Computed values

We ran DFT (r2SCAN) on tetragonal Ta4Nb4V (#139) and found that its energy above hull is 28 meV/atom, its cohesive energy is 6.91 eV/atom, its states at Fermi level is 1.09 per eV per atom, its unenhanced Sommerfeld coefficient is 23.04 mJ/(mol K²), its density is 11.97 g/cm³ and its formation energy with spin-orbit coupling is -0.003 eV/atom.